Computed values

Ti3Zn2Al (space group Cmmm, no. 65)
functional: SOGGA
unit cell volume (12 atoms): 180.3 Å³

Ca2BVO6 (space group R3, no. 146)
functional: PET-OMat-S (machine-learned potential)
unit-cell volume (hexagonal axes): 358.7 Å³
number of formula units Z: 3

Hf5N5O2 (space group C2/m, no. 12)
functional: PBE
unit cell volume: 280.5 Å³
number of atoms in the cell: 24

Sc2AuSi2 (space group C2/m, no. 12)
functional: r2SCAN
conventional cell volume: 355.6 Å³
number of formula units Z: 4
volume per atom: 17.78 Å³